DFT results

[DFT-r2SCAN] Ga1 In2 Mg5 (I4/mcm): width of the hyperbolic range of photon energy = 0.00 eV, chroma C* = 1, lightness L* = 93, redness a* = 0.00, yellowness b* = 1, least plasma energy over polarisations = 5.46 eV